First-principles data

Calculations on LaAuSn (P63mc) (+2% biaxial strain in the (0001) plane) with r²SCAN yield an out-of-plane strain ε⊥ for the (0001) orientation of -2.773 %.